r2SCAN + spin-orbit coupling predicts that n-type carriers in Ca₃SiO₄Br₂ in P-1 has a maximum PF/τ at 300 K of 2.6 ×10¹⁰ W/(m K² s), a maximum PF/τ at 600 K of 7.2 ×10¹⁰ W/(m K² s) and a maximum PF/τ at 900 K of 12 ×10¹⁰ W/(m K² s).
r2SCAN+rVV10 predicts that a-SiAlLaON (16.6 at.% Si, 12.1 at.% Al, 11.7 at.% La, 40.5 at.% O and 19 at.% N) (remark: a learned potential made the glass) has a harmonic vibrational heat capacity per unit mass at 500 K of 0.621 J/g·K and a harmonic vibrational heat capacity per unit mass at 600 K of 0.653 J/g·K.
r2SCAN+rVV10 predicts that the chalcopyrite ZnSiSb₂(110) surface (ZnSiSb₂-terminated, with ZnSiSb₂ beneath, from the bulk band edges) has a valence band maximum below the vacuum level of 4.71 eV.
DFT-r2SCAN predicts that Rh5Pt6Zn in Immm has an occupation n_4d per Rh atom of 8.2, a normalized first moment of the occupied Rh 4d projected density of states about EF of -2.73 eV, an occupation n_5d per Pt atom of 8.9, a normalized first moment of the occupied Pt 5d projected density of states about EF of -3.74 eV, an occupation n_3d per Zn atom of 10 and a normalized first moment of the occupied Zn 3d projected density of states about EF of -7.23 eV.